DFT results

Sn2ZnBeAs4 in I-4 (T/K = 600) was studied in r²SCAN, where its phononic part of the thermal conductivity for heat flow along the crystallographic a axis equals 8.6 W m-1 K-1, its b-axis lattice thermal conductivity equals 8.6 W m-1 K-1 and its κL,c equals 7.4 W m-1 K-1.
Within r²SCAN, PtRuLaGe2 in P4/nmm is found to have a plasma energy of 3.69 eV, a square root of the mean-square Fermi velocity of 4.78 ×10⁵ m/s, an interconnect figure of merit ρλ of 18.8 ×10⁻¹⁶ Ω m², a smallest principal plasma frequency of 2.65 eV, a Drude plasma energy (maximum over directions) of 4.11 eV and a ρ0λ along the best axis of 15.5 ×10⁻¹⁶ Ω m².
Within r2SCAN+D4, beta-Ga2O3 in C2/m is found to have a single-crystal elastic constant C33 of 360 GPa, a single-crystal elastic constant C44 of 57.1 GPa and a single-crystal elastic constant C66 of 99.6 GPa.
ZrHf2C2 in C2/m was studied in r²SCAN, where its phonon-limited resistivity at 300 K along the most conductive direction (r2SCAN) equals 17.30 μΩ-cm, its ratio of the largest to the smallest principal resistivity calculated with r2SCAN equals 1.81, its electrical resistivity due to phonon scattering at 77 K, calculated with Ziman's formula and the r2SCAN functional equals 2.10 μΩ-cm, its phonon-limited temperature coefficient of resistivity α (r2SCAN, 300 K) equals 0.448 % per K, its electron transport lifetime τtr at 300 K (Drude model, r2SCAN) equals 17.8 fs and its ħω_p (r²SCAN) equals 3.65 eV.
Within r²SCAN, Mg2CdO3 in P-3m1 is found to have a bandgap pressure coefficient αP of 31.9 meV/GPa, a computed derivative of the band gap with respect to ln V of -5.02 eV, a computed volume deformation potential of the minimum direct band gap of -5.23 eV and a bulk modulus B of 157 GPa.
AcCN2I in P21/m was studied in r²SCAN, where its energy above the hull (EAH) equals 1 meV per atom, its cohesive energy per atom equals 5.57 eV/atom, its ρ equals 6.47 g cm⁻³ and its formation enthalpy with spin-orbit coupling equals -1.165 eV/atom.
Within vdW-DF, L21 AlFe2Nb (ε_biax = -2% in the (110) plane) is found to have a cell volume per atom of 13.0 Å^3/atom.
W4ZrY in F-43m was studied in r²SCAN, where its real part of the dielectric constant at a wavelength of 633 nm equals 6.0 and its imaginary part of the relative permittivity at 633 nm equals 34.